## Ca3Ga3TaSi2O14 in P321
r2SCAN results
phonon entropy Sph(50 K): 37 J/(mol K)
phonon entropy Sph(100 K): 120 J/(mol K)
phonon entropy Sph(200 K): 292 J/(mol K)
phonon entropy Sph(298 K): 439 J/(mol K)
phonon entropy Sph(600 K): 768 J/(mol K)
phonon entropy Sph(1000 K): 1042 J/(mol K)

## VInMgO4 in P4122
r²SCAN+U results
phonon entropy Sph(50 K): 4.9 J/(mol K)
phonon entropy Sph(100 K): 23.8 J/(mol K)
phonon entropy Sph(200 K): 72.8 J/(mol K)
phonon entropy Sph(298 K): 119.7 J/(mol K)
phonon entropy Sph(600 K): 224.0 J/(mol K)
phonon entropy Sph(1000 K): 308.7 J/(mol K)